{"formula": "B1 AgCl", "xc": "DFT (PBE)", "cell volume V [Å³]": 176.2, "number of atoms in the cell": 8}